Computed values

Crystal & Symmetry & Theory & Remark & Result \\
\hline
HfVS4 & C2/m & rVV10 & - & magnetic moment 1.00 μB per formula unit \\
Fe3S & I-4 & r2SCAN & - & net moment 6.91 μB/formula unit \\
Rb2CaHf11N16 & P-3m1 & r2SCAN & - & net magnetic moment 0.00 μB/formula unit \\
AlCsSi & P63/mmc & r2SCAN+rVV10 & - & total magnetic moment 0.00 μB/formula unit \\
TaScO4 & I-4m2 & r2SCAN & - & magnetic moment 0.00 μB per formula unit \\
Cu2CdTiSeS3 & Cm & r2SCAN & - & net magnetic moment per f.u. 0.00 μB \\
OsNbSb & F-43m & HSEsol & - & magnetic moment 0.00 μB per formula unit \\
VMgI4 & P2/m & MS1 & another spin order may be lower & total spin moment 3.0 μB/formula unit \\